Simulation summary

* MnFeO2(OH) (space group Pnnm, no. 58): r²SCAN+U+rVV10 maximum local moment m_max 4.12 Bohr magnetons, net magnetization 0.00 T, min(E_non-FM) − EFM -91 meV per magnetic atom
* Nb4VCrC2N4 (space group Cm, no. 8): PET-OMAD-S (machine-learned potential) lowest optical phonon frequency at Γ (imaginary shown as negative) 169.7 cm^-1
* TaCoIr (space group P63/mmc, no. 194): r²SCAN absolute value of the spin moment μS at the Co site (SOC included) 0.98 Bohr magnetons
* ordered crystalline IGZO, migration of the W interstitial, q=+4: r²SCAN (remark: In r2SCAN a form with the displaced host atom further from the guest, or the host further rearranged, lies up to 0.8 eV below the lowest compact form; this method missed its lab check) activation energy for migration along [0 1 0] 0.97 eV
* Fe2Co (space group P4/mmm), (101) surface: r²SCAN surface energy γ 2.86 J/m²
* MgGaAlTe2Se2 (space group P1, no. 1), n-type carriers: r²SCAN + SOC maximum S²σ/τ at room temperature 6.4 ×10¹⁰ W/(m K² s), maximum S²σ/τ at 600 K 20 ×10¹⁰ W/(m K² s), maximum S²σ/τ at 900 K 34 ×10¹⁰ W/(m K² s)
* LaMg2Ni2 (space group C2/m, no. 12): r²SCAN resistivity–mean free path product along the worst axis 18.6 ×10⁻¹⁶ Ω m²
* CuNiSbS3 (space group P212121, no. 19): r²SCAN + SOC (remark: The undoped crystal's own electrons and holes change the coefficient by 10 μV/K or more up to 10¹⁹ per cm³ at 600 K and up to 10²⁰ at 900 K, and the second set's often at heavier doping and lower temperature too. Those values hang on the gap, and on giving electrons and holes the same relaxation time. r2SCAN usually makes a gap too narrow) intrinsic c-axis thermopower at room temperature -231 μV K⁻¹, intrinsic c-axis thermopower at 600 K -118 μV K⁻¹
* LiCeBiS4 (space group Imma, no. 74): r²SCAN+rVV10 EFG Vzz (Li) -0.01 ×10²¹ V/m², asymmetry parameter of the electric field gradient at Li 0.83, magnitude of the Li quadrupole coupling constant 0.0098 MHz, maximum lithium nuclear quadrupole resonance (NQR) frequency 0.0054 MHz, EFG Vzz (Ce) 5.73 ×10²¹ V/m², asymmetry parameter of the electric field gradient at Ce 0.31
* Y2Ni4In3 (space group P-3m1, no. 164): PBEsol+SOC theoretical Eg 0.00 eV
* SmMn(SeO3)2Cl (space group P-1, no. 2): r²SCAN+U effective mass of electrons at an angle of 8° to the crystallographic a axis 2.1 m_e, electron effective mass at 16° from [1−1−1] 4.4 m_e, electron effective mass at 18° from [01−1] 11 m_e
* Ta2N(0001)/Dy(0001): r²SCAN+rVV10 work of separation 3.35 J/m², minimum interfacial distance 2.16 Å, contact potential difference Φ(film) − Φ(substrate) 1.46 eV
* LiAg2Cl6 (space group P21/c, no. 14): r²SCAN+rVV10 resistivity–mean free path product along the worst axis 175 ×10⁻¹⁶ Ω m²
* Sn2PtS3Se3 (space group P3m1): r²SCAN+D3(BJ) lowest optical phonon frequency at Γ (imaginary shown as negative) 20.46 cm^-1
* PbSe (lead selenide) (space group P63mc, no. 186), n-type carriers: HSE06 + SOC Seebeck coefficient at room temperature and a carrier concentration of 1e+18 cm⁻³ -172 μV K⁻¹, Seebeck coefficient at room temperature and a carrier concentration of 1e+19 cm⁻³ -240 μV K⁻¹, Seebeck coefficient at room temperature and a carrier concentration of 1e+20 cm⁻³ -92 μV K⁻¹, Seebeck coefficient at room temperature and a carrier concentration of 1e+21 cm⁻³ -25 μV K⁻¹
* EuTiV2O8 (space group C2, no. 5): HSE theoretical smallest valence-to-conduction band separation at the same k-point 0.31 eV
* α-TeO2 (space group P41212), interstitial Li, in the growth that favours it most: r²SCAN with HSE06 band edges (remark: further charges may be stable) formation energy (charge +1, Fermi level at VBM) -1.14 eV
* Ba2AlGe (space group Amm2): r²SCAN atomic volume 35.2 Å^3/atom
* La3IrIn3Sn2 (space group P-62m, no. 189): r²SCAN CIE L* 76, a* 0.00, b* (CIELAB color) -2, chroma in the CIE L*a*b* colour space 2
* 1L-WSe2 in contact with ZrN(100): r²SCAN+rVV10 unrelaxed separation energy per unit area 0.882 J/m², sheet-to-surface distance 3.03 Å, WF of the contact 2.21 eV, E_vac(with sheet) − E_vac(without sheet) 1.55 eV
* RaHfO3 (space group Pm-3m, no. 221): DD-r²SCANH theoretical Eg^dir 6.158 eV
* ScCu5Au6 (space group Cmmm): r²SCAN atomic volume 15.3 Å^3/atom
* AgBiP2Se6 (space group R-3, no. 148): r²SCAN+D3 enthalpy of formation -0.24 eV/atom
* GdCoSi (space group P4/nmm): r²SCAN+SOC net spin moment 2.43 μB/atom